Crystal	Space group	Case	Method	Mean Sr–neighbor distance (6 nearest neighbors) [Å]
Ba2Sr2SeSTe2	Pmm2, #25	superlattice period 1 + 1	HSE06	3.313